Compound; Space group; System; Method; Remark; Result
CI₅La₃; P1̄, #2; -; r²SCAN+rVV10 shifted to the HSE06 gap; -; "589 nm refractive index along an indicatrix axis inclined at 41° to a 2.12; 589 nm refractive index along an indicatrix axis inclined at 13° to b 2.48; n(589 nm) at 58° from c 2.95"
Ga₇Sn₈OsF₄₀ (gallium tin osmium fluoride); P1̄, #2; -; r²SCAN; the magnetic order is undecided; magnetic moment per atom 0.0 μB per atom
CuPtO₂ (copper platinum oxide); Pmmm, #47; double counting: fixed, bands: r2scan, kelvin: 600; r²SCAN+DMFT at 600 K with a fixed double counting, paramagnetic, with an assumed rate for phonons; with mostly assumed scattering; "paramagnetic ρ_DMFT(600 K) 36 uOhm cm; Seebeck coefficient S of the paramagnetic phase at T = 600 K from DMFT -18 μV K⁻¹"
amorphous Hf₀.₄₆Si₀.₃₉La₀.₁₅O₁.₉₃; -; -; r²SCAN+rVV10; "a learned potential made the glass; this method failed its lab check; its conductivities tend to be low"; "Allen-Feldman thermal conductivity at 100 K 0.314 W/(m·K); Allen-Feldman thermal conductivity at 150 K 0.421 W/(m·K); Allen-Feldman thermal conductivity at 200 K 0.499 W/(m·K); Allen-Feldman thermal conductivity at 250 K 0.556 W/(m·K); Allen-Feldman thermal conductivity at 400 K 0.654 W/(m·K); Allen-Feldman thermal conductivity at 500 K 0.688 W/(m·K)"
Sc2RuAu; P4/mmm; -; r²SCAN; -; "number of electrons in occupied 3d states per Sc atom 1.8; E_F-referenced center of mass of the occupied Sc 3d partial DOS -2.27 eV; number of electrons in occupied 4d states per Ru atom 7.5; E_F-referenced center of mass of the occupied Ru 4d partial DOS -2.15 eV; number of electrons in occupied 5d states per Au atom 9.6; E_F-referenced center of mass of the occupied Au 5d partial DOS -5.35 eV"
In2Ga3Al2N7; R3m; -; PET-OMat-S (machine-learned potential); -; volume per atom 13 A^3/atom
Ba₆Ge₅N₂(011) surface; Pmmn, #59; outermost layer Ge, subsurface Ba (out of BaGe) and Ge; r²SCAN; -; E_vac − E_F 2.5 eV
Ac₃S₄ (actinium sulfide); Cmmm, #65; -; r²SCAN; -; "modulus of rigidity (G) 26 GPa; elastic modulus 66 GPa"
RbLaSe₄ (rubidium lanthanum selenide); P4/nbm, #125; temp. 300 K; r²SCAN+rVV10; -; "κ-weighted median phonon group velocity for transport along the most conductive direction 1.5 km s⁻¹; τ_median of heat carriers along the axis of largest κ 6.5 ps"
Ba-Sr-Pd-In compound BaSrPd₄In₂; P6̄m2, #187; -; r²SCAN; -; "unscreened plasma energy of the conduction electrons 5.12 eV; lowest principal unscreened plasma frequency 2.84 eV; ħω of the lowest plasmon 9.19 eV; LSPR quality factor −ε′/ε″ (λ = 633 nm) 0.47; solar absorptance at zero transmittance 38 %; daylight transmittance of a 10 nm film 49 %"
alpha-lithium metaborate; -; -; an optimally tuned hybrid (PBE-based); -; "calculated optimally tuned hybrid-functional separation between the lowest direct gap and the fundamental gap 0.00 eV; short-range HFX fraction α_SR (tuned) 38.8 %; spread of the Wannier function used for tuning 0.92 Å²"
BrCl₂Cs₂ISn; I4mm, #107; -; r²SCAN+rVV10; -; "principal EFG component V_zz at the Sn site -4.09 ×10²¹ V/m²; electric field gradient asymmetry η at the tin nucleus 0.00; principal EFG component V_zz at the I site 14.0 ×10²¹ V/m²; electric field gradient asymmetry η at the iodine nucleus 0.00; absolute value of the nuclear quadrupole coupling constant of iodine 232 MHz; highest I NQR frequency 69.7 MHz"
VSbO4; I41md; -; GW (G₀W₀@HSE06); -; "calculated minimum direct energy gap 2.75 eV; bandgap calculated with spin–orbit coupling (SOC) 2.14 eV; abs(E_VBM↑ − E_VBM↓) 2.11 eV; magnitude of the conduction-band-edge exchange splitting 0.27 eV; VBM quasiparticle weight Z 0.75; Z_CBM 0.82"
bismuthinite (Bi2S3); Pnma; (201) surface, ending in S over 2 Bi, from the bulk band edges; r²SCAN+rVV10; -; surface electron affinity 4.1 eV
NiMn₂O₈ (nickel manganese oxide); P3̄, #147; -; r²SCAN+U+rVV10; -; magnetic moment per atom 0.2 μB per atom
Gd₂TiO₅ (gadolinium titanium oxide); P2₁/c, #14; -; r²SCAN; -; "rms atomic displacement of gadolinium per Cartesian direction at 0 K 0.031 angstrom; rms atomic displacement of titanium per Cartesian direction at 0 K 0.038 angstrom; rms atomic displacement of oxygen per Cartesian direction at 0 K 0.059 angstrom"